{"compound": "Ti4Si2N7", "space_group": "P-3m1", "system": "double counting: following, kelvin: 600, wavelength: 555", "method": "r2SCAN+DMFT at 600 K with no U on the anions, paramagnetic", "lowest plasmon energy (DMFT, best-conducting or mean polarization) [eV]": 1.96}